1. Pd5AlP [P4/mmm]: DFT-r2SCAN (remark: metallic, and in good metals electrons carry most of the heat) bulk-to-shear modulus ratio 2.61, longitudinal acoustic velocity 5.42 km/s, vt 2.73 km/s, average acoustic velocity 3.06 km/s, θ_Debye 372 K, lower limit of lattice thermal conductivity 1.0 W/(m·K)
2. RbNiO6I [P312], at 4.5 GPa: DFT-r2SCAN median of the energy distribution of optical transitions 4.515 eV
3. cubic AcH2 (110) on top of tetragonal Cr5B3 (101): r2SCAN+rVV10 ideal work of separation (W_sep) 2.63 J m-2, minimum atom–atom distance between film and substrate 1.73 Å, contact potential Vc -2.53 eV
4. C3H6N8O [P2_1/c]: r2SCAN+rVV10 energy offset between the first and second valence bands 0.00 eV
5. MnCo2As [I-4m2], (001) surface: DFT-r2SCAN surface formation energy 1.12 J m-2
6. Mg8Pt4B [Fd-3m]: DFT-r2SCAN V/N 17.6 A^3/atom
7. NiIn4 [Im-3m]: DFT-HSE06 bulk elastic modulus 63 GPa
8. rock-salt TaC: N12 density of electronic states g(E) within roughly 0.2 eV on either side of the Fermi level 0.302 states/eV per atom, average electron speed at the Fermi level 9.730 10⁵ m/s
9. SrAs2O6 [P-31m], arsenic-site tungsten (W_As): r2SCAN with HSE06 band edges (remark: further charges may be stable) emission FWHM at 300 K for hole capture in charge state 0 0.69 eV
10. FrLa(SeO3)2 [C2/c]: DFT-r2SCAN computed direct gap Eg^dir 4.58 eV, computed band gap in the presence of spin-orbit coupling 4.48 eV, computed minimum vertical band gap in the presence of SOC 4.55 eV
11. NaMnBr3 [Ama2]: r2SCAN+U+rVV10 electron effective mass along a 0.52 mₑ, electron effective mass along [001] 0.67 mₑ, electron effective mass along the b axis 0.75 mₑ
12. GdNiB5O10 [P2_1/c]: r2SCAN+U size of the Ni NMR quadrupolar coupling CQ 16.5 MHz, highest-frequency Ni NQR line 8.65 MHz